Simulation summary

Crystal; Space group; Theory; Result
zinc cyanamide; No. 166; r²SCAN+rVV10; "mass density 4.18 g cm⁻³; energy above the lowest-energy combination of other phases 29 meV/atom; cohesive energy (E_coh) 4.88 eV atom⁻¹"
BiTl2Cs; No. 225; DFT (PBE); "mass density 8.22 g cm⁻³; energy above the lowest-energy combination of other phases 51 meV/atom; cohesive energy (E_coh) 1.96 eV atom⁻¹; total density of states (TDOS) at EF 0.27 per eV per atom"